Computed values

NiPdSi2 (P21/m) was studied in r²SCAN, where its ε2^inter(0.5 eV) equals 26, its ε2^inter(0.75 eV) equals 18, its ε2^inter(1 eV) equals 18, its ε2^inter(1.25 eV) equals 15, its ε2^inter(1.5 eV) equals 15 and its ε2^inter(2 eV) equals 18.

Sn6SiC (P3m1) was studied in GGA-PBEsol, where its volume per atom equals 27.8 A^3/atom.

La3Zn3Al2 (Cmcm) was studied in r²SCAN, where its E_f equals -0.43 eV per atom.

Sr3CaPa2P6 (C2/m) was studied in r²SCAN+rVV10, where its energy above the hull (EAH) equals 0.0 meV atom⁻¹, its cohesive energy (E_coh) equals 5.04 eV per atom, its density equals 5.07 g/cm^3 and its formation energy per atom including spin-orbit coupling equals -1.469 eV per atom.

Hf10Ga3PbSnC6 (P3m1) was studied in r²SCAN, where its bulk modulus equals 137 GPa.

Within r²SCAN, La2Mg6Sn3 (P-62m) is found to have an unscreened plasma energy of the conduction electrons of 1.64 eV, a minimum principal-axis bare plasma energy ħω_p,min of 1.52 eV, a first (lowest) plasmon energy of 12.30 eV, a plasmonic FOM (−Re ε/Im ε) at 633 nm of 0.21, a fraction of incident sunlight absorbed by an opaque specimen of 42 % and a visible light transmittance of a 10 nm film of 20 %.

Within r²SCAN, Gd2Pt3InGa4 (Cmc21) is found to have a Ga 4p orbital occupancy per atom of 2.1 and a centroid of the occupied Ga 4p PDOS (EF = 0) of -3.34 eV.

Within r²SCAN, Ta2Se2S (P21/m) is found to have a bulk modulus of 84 GPa.

Ce4CS3 (P2/c) was studied in r²SCAN, where its density of states at the Fermi energy equals 0.59 per eV per atom.

In2TeSe (Cm) was studied in G0W0 from r²SCAN (with r²SCAN's spin-orbit coupling added), where its calculated lowest direct G₀W₀ quasiparticle gap including SOC equals 1.09 eV and its calculated energy of the minimum direct gap above Eg in G₀W₀ with SO coupling equals 0.00 eV.

Within r²SCAN+rVV10, SrAuBi3 (Pmn21) is found to have a density of states at the Fermi energy of 0.32 per eV per atom.

Mo(100) on a Ta(100) substrate, coincidence cell 4 was studied in r²SCAN+rVV10, where its separation work equals 7.13 J/m², its shortest nearest-neighbor distance across the interface equals 2.81 Å and its Φ(Mo) − Φ(Ta) equals -0.0818 eV.